First-principles data

MACE-MPA-0 (machine-learned potential) predicts that Mg4Pd6BiSb (magnesium palladium bismuth antimonide) (C2/m, #12) has a cell volume V of 416.3 Å³ and a number of atoms in the cell of 24.
SG4 gives RbIBrCl (R3m, #160) a cell volume (hexagonal axes, 12 atoms) of 431.3 Å³.
r²SCAN predicts that Sr2MoOS3 (Pnma) has a volume of the conventional unit cell of 652.1 Å³ and a number of atoms in the cell of 28.
r²SCAN0 gives columbite Nb2NiO6 a conventional cell volume of 396.0 Å³, a number of formula units Z of 4 and a volume per atom of 11.00 Å³.
GGA-PBEsol predicts that LaSnPt2 (P4/mmm) has a unit-cell volume of 83.46 Å³, a number of atoms in the cell of 4 and a volume per atom of 20.86 Å³.
MACE-MPA-0+D3(BJ) (machine-learned potential) predicts that Sr2HfZrO6 (I4/m) has a volume of the unit cell of 278.6 Å³ and a number of formula units Z of 2.
r²SCAN predicts that CrMn2Pd (Cmcm) has a conventional cell volume of 235.7 Å³ and a number of formula units Z of 4.
PET-MAD-S 1.6 (machine-learned potential) gives beta-Zn2V2O7 (C2/m) a volume of the conventional unit cell of 265.7 Å³, a number of formula units Z of 2 and a volume per atom of 12.08 Å³.
r²SCAN gives Y2RhSi (yttrium rhodium silicide) (Amm2, #38) a volume of the conventional unit cell (Z = 2) of 175.4 Å³.
OFR2 gives intermetallic Mg3Au2In (P4/mmm, #123) a cell volume V (Z = 1) of 112.8 Å³.
r²SCAN predicts that SrBON (P2_1/c, #14) has a unit cell volume (48 atoms) of 613.0 Å³.
GGA-PBE predicts that Ta3NbC4 (tantalum niobium carbide) (Pmm2, #25) has a unit-cell volume of 93.04 Å³, a number of formula units Z of 1 and a volume per atom of 11.63 Å³.